Q: What does optB88-vdW give for Li1 P1 Sr1 (Cmcm)?
A: The cell volume is 266.8 Å³ and the number of atoms in the cell is 12.

Task: estimate the r2SCAN result for Hg1 Li1 Se2 Tl1 (I-4m2).
Answer: cell volume 256.2 Å³ and number of formula units Z 2